Within r2SCAN meta-GGA, Zr3Gd4O12 [#2] is found to have a vibrational entropy (50 K) of 27 J/(mol K), a vibrational entropy (100 K) of 99 J/(mol K), a vibrational entropy (200 K) of 260 J/(mol K), a vibrational entropy (298 K) of 397 J/(mol K), a vibrational entropy (600 K) of 688 J/(mol K) and a vibrational entropy (1000 K) of 922 J/(mol K).
Within r²SCAN+rVV10, NbSe2Cl2 [#2] is found to have a vibrational entropy (50 K) of 17.0 J/(mol K), a vibrational entropy (100 K) of 51.5 J/(mol K), a vibrational entropy (200 K) of 113.5 J/(mol K), a vibrational entropy (298 K) of 157.5 J/(mol K), a vibrational entropy (600 K) of 241.0 J/(mol K) and a vibrational entropy (1000 K) of 303.5 J/(mol K).
Within r2SCAN meta-GGA, PdLa2O4 [#130] is found to have a vibrational entropy (50 K) of 16.8 J/(mol K), a vibrational entropy (100 K) of 51.8 J/(mol K), a vibrational entropy (200 K) of 119.7 J/(mol K), a vibrational entropy (298 K) of 173.6 J/(mol K), a vibrational entropy (600 K) of 284.2 J/(mol K) and a vibrational entropy (1000 K) of 371.0 J/(mol K).
Within r²SCAN+U+rVV10, PdMn2O6 [#12] is found to have a vibrational entropy (50 K) of 6.3 J/(mol K), a vibrational entropy (100 K) of 23.4 J/(mol K), a vibrational entropy (200 K) of 72.0 J/(mol K), a vibrational entropy (298 K) of 125.1 J/(mol K), a vibrational entropy (600 K) of 252.0 J/(mol K) and a vibrational entropy (1000 K) of 360.0 J/(mol K).
Within r²SCAN+rVV10, C7H2NBr2Cl [P21/m] is found to have a vibrational entropy (50 K) of 39 J/(mol K), a vibrational entropy (100 K) of 88 J/(mol K), a vibrational entropy (200 K) of 166 J/(mol K), a vibrational entropy (298 K) of 228 J/(mol K), a vibrational entropy (600 K) of 373 J/(mol K) and a vibrational entropy (1000 K) of 506 J/(mol K).
Within r²SCAN+rVV10, PdTl2Cl6 [#225] is found to have a vibrational entropy (50 K) of 81.9 J/(mol K), a vibrational entropy (100 K) of 170.1 J/(mol K), a vibrational entropy (200 K) of 293.4 J/(mol K), a vibrational entropy (298 K) of 375.3 J/(mol K), a vibrational entropy (600 K) of 527.4 J/(mol K) and a vibrational entropy (1000 K) of 640.8 J/(mol K).
Within r²SCAN+U, Ta2Ni4O9 [#165] is found to have a vibrational entropy (50 K) of 15 J/(mol K), a vibrational entropy (100 K) of 63 J/(mol K), a vibrational entropy (200 K) of 180 J/(mol K), a vibrational entropy (298 K) of 284 J/(mol K), a vibrational entropy (600 K) of 508 J/(mol K) and a vibrational entropy (1000 K) of 692 J/(mol K).
Within r²SCAN+rVV10, SmOBr (samarium oxide bromide) [#129] is found to have a vibrational entropy (50 K) of 11.4 J/(mol K), a vibrational entropy (100 K) of 33.9 J/(mol K), a vibrational entropy (200 K) of 68.4 J/(mol K), a vibrational entropy (298 K) of 93.3 J/(mol K), a vibrational entropy (600 K) of 141.6 J/(mol K) and a vibrational entropy (1000 K) of 179.1 J/(mol K).
ZnBa2S3 [#62] was studied in r²SCAN+rVV10, where its vibrational entropy (50 K) equals 25.8 J/(mol K), its vibrational entropy (100 K) equals 76.8 J/(mol K), its vibrational entropy (200 K) equals 157.8 J/(mol K), its vibrational entropy (298 K) equals 212.4 J/(mol K), its vibrational entropy (600 K) equals 313.8 J/(mol K) and its vibrational entropy (1000 K) equals 389.4 J/(mol K).
Within r2SCAN meta-GGA, Zn3TeS2 [#9] is found to have a vibrational entropy (50 K) of 24.0 J/(mol K), a vibrational entropy (100 K) of 69.6 J/(mol K), a vibrational entropy (200 K) of 145.8 J/(mol K), a vibrational entropy (298 K) of 199.2 J/(mol K), a vibrational entropy (600 K) of 300.0 J/(mol K) and a vibrational entropy (1000 K) of 375.0 J/(mol K).
AlInTeO6 [#163] was studied in r2SCAN meta-GGA, where its vibrational entropy (50 K) equals 5.4 J/(mol K), its vibrational entropy (100 K) equals 27.0 J/(mol K), its vibrational entropy (200 K) equals 82.8 J/(mol K), its vibrational entropy (298 K) equals 136.8 J/(mol K), its vibrational entropy (600 K) equals 264.6 J/(mol K) and its vibrational entropy (1000 K) equals 371.7 J/(mol K).
Mn2SrP2 [#139] was studied in r2SCAN meta-GGA, where its vibrational entropy (50 K) equals 15.5 J/(mol K), its vibrational entropy (100 K) equals 50.0 J/(mol K), its vibrational entropy (200 K) equals 111.5 J/(mol K), its vibrational entropy (298 K) equals 155.5 J/(mol K), its vibrational entropy (600 K) equals 239.0 J/(mol K) and its vibrational entropy (1000 K) equals 302.0 J/(mol K).
In2PdLi [#225] was studied in r2SCAN meta-GGA, where its vibrational entropy (50 K) equals 24.4 J/(mol K), its vibrational entropy (100 K) equals 62.4 J/(mol K), its vibrational entropy (200 K) equals 116.8 J/(mol K), its vibrational entropy (298 K) equals 153.2 J/(mol K), its vibrational entropy (600 K) equals 220.8 J/(mol K) and its vibrational entropy (1000 K) equals 271.2 J/(mol K).
YCu3O6H6Cl3 [#164] was studied in r2SCAN meta-GGA, where its vibrational entropy (50 K) equals 36 J/(mol K), its vibrational entropy (100 K) equals 110 J/(mol K), its vibrational entropy (200 K) equals 245 J/(mol K), its vibrational entropy (298 K) equals 357 J/(mol K), its vibrational entropy (600 K) equals 600 J/(mol K) and its vibrational entropy (1000 K) equals 806 J/(mol K).
CH5B9Br5Cs [P4/nmm] was studied in r²SCAN+rVV10, where its vibrational entropy (50 K) equals 90 J/(mol K), its vibrational entropy (100 K) equals 178 J/(mol K), its vibrational entropy (200 K) equals 302 J/(mol K), its vibrational entropy (298 K) equals 403 J/(mol K), its vibrational entropy (600 K) equals 647 J/(mol K) and its vibrational entropy (1000 K) equals 872 J/(mol K).
MgRh2RuO6 [R3] was studied in r2SCAN meta-GGA, where its vibrational entropy (50 K) equals 6 J/(mol K), its vibrational entropy (100 K) equals 29 J/(mol K), its vibrational entropy (200 K) equals 95 J/(mol K), its vibrational entropy (298 K) equals 159 J/(mol K), its vibrational entropy (600 K) equals 306 J/(mol K) and its vibrational entropy (1000 K) equals 427 J/(mol K).
Within r²SCAN+U, NiMnO2(OH) [Cmc21] is found to have a vibrational entropy (50 K) of 3.0 J/(mol K), a vibrational entropy (100 K) of 16.2 J/(mol K), a vibrational entropy (200 K) of 52.8 J/(mol K), a vibrational entropy (298 K) of 87.0 J/(mol K), a vibrational entropy (600 K) of 166.2 J/(mol K) and a vibrational entropy (1000 K) of 233.4 J/(mol K).
NbBi12O20 [#197] was studied in r2SCAN meta-GGA, where its vibrational entropy (50 K) equals 145 J/(mol K), its vibrational entropy (100 K) equals 363 J/(mol K), its vibrational entropy (200 K) equals 713 J/(mol K), its vibrational entropy (298 K) equals 974 J/(mol K), its vibrational entropy (600 K) equals 1498 J/(mol K) and its vibrational entropy (1000 K) equals 1907 J/(mol K).
Within r2SCAN meta-GGA, Zn2GeSiAs4 [#82] is found to have a vibrational entropy (50 K) of 26.4 J/(mol K), a vibrational entropy (100 K) of 82.4 J/(mol K), a vibrational entropy (200 K) of 180.0 J/(mol K), a vibrational entropy (298 K) of 249.6 J/(mol K), a vibrational entropy (600 K) of 382.4 J/(mol K) and a vibrational entropy (1000 K) of 483.2 J/(mol K).
Cu3In2P4O16 [#14] was studied in r2SCAN meta-GGA, where its vibrational entropy (50 K) equals 28 J/(mol K), its vibrational entropy (100 K) equals 110 J/(mol K), its vibrational entropy (200 K) equals 282 J/(mol K), its vibrational entropy (298 K) equals 430 J/(mol K), its vibrational entropy (600 K) equals 770 J/(mol K) and its vibrational entropy (1000 K) equals 1062 J/(mol K).
PtPd2MgO6 [#65] was studied in r2SCAN meta-GGA, where its vibrational entropy (50 K) equals 8 J/(mol K), its vibrational entropy (100 K) equals 37 J/(mol K), its vibrational entropy (200 K) equals 105 J/(mol K), its vibrational entropy (298 K) equals 169 J/(mol K), its vibrational entropy (600 K) equals 315 J/(mol K) and its vibrational entropy (1000 K) equals 436 J/(mol K).
TaMnCu6Se8 [#216] was studied in r2SCAN meta-GGA, where its vibrational entropy (50 K) equals 80 J/(mol K), its vibrational entropy (100 K) equals 221 J/(mol K), its vibrational entropy (200 K) equals 440 J/(mol K), its vibrational entropy (298 K) equals 587 J/(mol K), its vibrational entropy (600 K) equals 858 J/(mol K) and its vibrational entropy (1000 K) equals 1061 J/(mol K).
LiNi(SO4)F (lithium nickel fluorosulfate) [#2] was studied in r²SCAN+U, where its vibrational entropy (50 K) equals 8.0 J/(mol K), its vibrational entropy (100 K) equals 32.8 J/(mol K), its vibrational entropy (200 K) equals 88.8 J/(mol K), its vibrational entropy (298 K) equals 137.6 J/(mol K), its vibrational entropy (600 K) equals 247.2 J/(mol K) and its vibrational entropy (1000 K) equals 340.8 J/(mol K).
Within r²SCAN+rVV10, BaHI [P4/nmm] is found to have a vibrational entropy (50 K) of 22.2 J/(mol K), a vibrational entropy (100 K) of 49.8 J/(mol K), a vibrational entropy (200 K) of 83.1 J/(mol K), a vibrational entropy (298 K) of 105.0 J/(mol K), a vibrational entropy (600 K) of 150.0 J/(mol K) and a vibrational entropy (1000 K) of 186.3 J/(mol K).